First-principles data

## cesium sodium telluride Cs2Na12Te7 in P-6, No. 174
r2SCAN+rVV10 results
formation enthalpy: -1.14 eV/atom

## rhombohedral AgBiSe2 in R-3m, F on Se's site, in the growth that favours it most
r2SCAN with HSE06 band edges results
formation energy at the VBM for charge state +1: 0.54 eV
formation energy at the VBM for charge state 0: 1.26 eV
formation energy at the VBM for charge state -1: 2.13 eV